Computed values

Ti4PN3 (P63/mmc, hexagonal)
functional: r2SCAN
hull distance: 54 meV/atom
E_coh: 6.29 eV per atom
total density of states (TDOS) at EF: 0.28 per eV per atom
unenhanced Sommerfeld coefficient γ: 5.36 mJ/(mol K²)
volumetric mass density: 5.11 g cm⁻³

BaZn2 (C2/c, monoclinic)
functional: r2SCAN
hull distance: 25 meV/atom
E_coh: 1.86 eV per atom
total density of states (TDOS) at EF: 0.54 per eV per atom
unenhanced Sommerfeld coefficient γ: 3.81 mJ/(mol K²)
volumetric mass density: 5.76 g cm⁻³

IrGa5 (I4/mcm, tetragonal)
functional: r2SCAN
hull distance: 2 meV/atom
E_coh: 3.84 eV per atom
total density of states (TDOS) at EF: 0.32 per eV per atom
unenhanced Sommerfeld coefficient γ: 4.56 mJ/(mol K²)
volumetric mass density: 8.87 g cm⁻³
formation energy with SOC: -0.281 eV per atom

LaNiCu11 (C2/m)
functional: r2SCAN
hull distance: 40 meV/atom
E_coh: 4.01 eV per atom
total density of states (TDOS) at EF: 0.36 per eV per atom
unenhanced Sommerfeld coefficient γ: 10.9 mJ/(mol K²)
volumetric mass density: 8.65 g cm⁻³

Rh14IrPt (Amm2, orthorhombic)
functional: r2SCAN
hull distance: 33 meV/atom
E_coh: 5.54 eV per atom
total density of states (TDOS) at EF: 1.37 per eV per atom
unenhanced Sommerfeld coefficient γ: 51.7 mJ/(mol K²)
volumetric mass density: 13.68 g cm⁻³
formation energy with SOC: 0.016 eV per atom

CsCeCu2As2 (P-3m1, trigonal)
functional: r2SCAN
hull distance: 0.0 meV/atom
E_coh: 3.81 eV per atom
total density of states (TDOS) at EF: 0.18 per eV per atom
unenhanced Sommerfeld coefficient γ: 2.52 mJ/(mol K²)
volumetric mass density: 6.13 g cm⁻³

NiIrSbO6 (P42nm, tetragonal)
functional: r²SCAN+U
CV,m at 50 K: 16.2 J/(mol K)
CV,m at 100 K: 56.7 J/(mol K)
CV,m at 200 K: 123.3 J/(mol K)
CV,m at 298 K: 162.0 J/(mol K)
CV,m at 600 K: 204.3 J/(mol K)
CV,m at 1000 K: 216.9 J/(mol K)

ordered NiGeS0.5Te1.5 (R3m, rhombohedral)
functional: PBEsol+DMFT
Sommerfeld coefficient: 5.384 mJ/(mol K²)

amorphous Bi35Al19Te46 oxide
functional: r²SCAN+rVV10
remark: a learned potential made the glass
phonon entropy Sph (T = 300 K): 2.95 k_B per atom
zero-point energy: 62.2 meV/atom

BaFe2PAs (I4mm, tetragonal), -1.5% uniaxial strain along [100]
functional: PBEsol+DMFT
Sommerfeld coefficient: 9.660 mJ/(mol K²)

Ca2NiRhGe2 (P-4m2, tetragonal)
functional: r2SCAN
hull distance: 52 meV/atom
E_coh: 4.33 eV per atom
total density of states (TDOS) at EF: 0.57 per eV per atom
unenhanced Sommerfeld coefficient γ: 8.10 mJ/(mol K²)
volumetric mass density: 5.44 g cm⁻³

AlVO4 (P-1, triclinic)
functional: harmonic phonons in HSE06 (as a correction to r²SCAN's)
HSE06 vibrational entropy S_vib at 298 K: 88.2 J/(mol K)
isochoric phonon heat capacity at 298 K (harmonic, HSE06 hybrid functional): 100.8 J/(mol K)
upper edge divided by lower edge of the lowest-frequency gap in the HSE06 phonon spectrum (set to 1 without a gap): 1.03
HSE06 hybrid-functional frequency of the top Gamma-point mode excluding the LO shift: 1090 cm⁻¹
largest imaginary phonon frequency (HSE06, given as negative, 0 if none): 0 cm⁻¹
lowest HSE06 optical phonon frequency at Γ (negative if imaginary): 104 cm⁻¹